Simulation summary

AgAlMg₂ in P6₃/mmc by PET-OMat-S (machine-learned potential) -> unit cell volume 156.2 Å³, number of formula units Z 2, volume per atom 19.52 Å³
FNa in P6₃/mmc by PBEsol -> volume of the unit cell 60.16 Å³, number of formula units Z 2, volume per atom 15.04 Å³
Ba₂IrNbO₆ in P6₃mc by HSE06 -> volume of the conventional unit cell 543.2 Å³, number of atoms in the cell 40
C₆H₁₄N₄O₄Te₂ in P1̄ by r2SCAN+D3(BJ) -> unit cell volume (Z = 1) 349.8 Å³